| Crystal | Space group | Case | Theory | Remark | Result |
|---|---|---|---|---|---|
| Nb(110) on top of tetragonal zirconia-structured ZrO2(001) | - | - | r2SCAN+rVV10 | this method failed a lab check: a work of adhesion's change between two substrates | separation work 2.57 J m⁻²; work of adhesion (lesser of the work of separation and twice the metal surface energy) 2.57 J m⁻²; contact angle (CA) 87.9 deg |
| AlAs3Ga3Sb | Pmm2 | - | MACE-MPA-0 (machine-learned potential) | - | lowest optical-branch frequency at the BZ center (negative for an imaginary mode) 56.98 cm^-1 |
| Sr2AgIrO6 | P-1 | - | r²SCAN | has imaginary modes; may be too low, without LO-TO splitting | highest phonon frequency ω_max 690 cm^-1 |
| ClKO2S | P21 | - | r²SCAN | - | electron band mass 7.00 m_e |
| Br4F2Rb2Ta | C2/m | - | r2SCAN+rVV10 | - | Néel temperature TN 14 K; MFA critical temperature Tc 25 K; θCW -25 K; magnon bandwidth 13 meV; fastest spin-wave speed 11 km/s; lowest magnon propagation speed 0.96 km/s |
| Ba2Zn3 | Immm | - | MACE-MPA-0 (machine-learned potential) | - | lowest optical-branch frequency at the BZ center (negative for an imaginary mode) 40.17 cm^-1 |
| Au4HfMn | P4/mmm | under 4 GPa pressure | MS-B86bl | - | electronic density of states near the Fermi level (within about 0.2 eV) 0.355 states/eV per atom; spin polarisation near the Fermi level 19.47 %; highest spin magnetic moment among all atomic sites 4.097 μ_B |
| CoNiTe4 | P2/m | - | r2SCAN+rVV10 | - | interband imaginary permittivity ε″ at 0.5 eV 38; interband imaginary permittivity ε″ at 0.75 eV 33; interband imaginary permittivity ε″ at 1 eV 30; interband imaginary permittivity ε″ at 1.25 eV 30; interband imaginary permittivity ε″ at 1.5 eV 26; interband imaginary permittivity ε″ at 2 eV 23 |
| AlP(110)/Si3Ge(112) [diamond structure (110)] heterojunction, coincidence cell 2 | - | - | r2SCAN+rVV10 with dielectric-dependent hybrid r2SCAN band edges | this method missed its lab check | valence-band edge of AlP above that of Si3Ge -1.45 eV; conduction-band edge of AlP above that of Si3Ge 0.29 eV |
| TlCdZrF7 | Cmcm | - | r²SCAN | - | energy above the hull (EAH) 2 meV per atom; cohesive energy (E_coh) 4.69 eV atom⁻¹; crystallographic density Dx 5.58 g/cm³; ΔEf with SOC -3.171 eV atom⁻¹ |
| IrNb8 | I4/mmm | - | r²SCAN | - | Fermi-level density of states g(EF) in the presence of SOC 0.79 per eV per atom; spin-orbit-corrected cohesive energy E_coh 6.56 eV atom⁻¹ |
| Fe3Si2Sr | P63/mmc | - | r²SCAN | - | zz component of the Sr electric-field-gradient tensor in its principal axis system -4.33 ×10²¹ V/m²; EFG asymmetry (Sr) 0.00; Sr NQCC (absolute value) 31.9 MHz; highest nuclear quadrupole resonance frequency of strontium 5.32 MHz; zz component of the Si electric-field-gradient tensor in its principal axis system 0.49 ×10²¹ V/m²; EFG asymmetry (Si) 0.00 |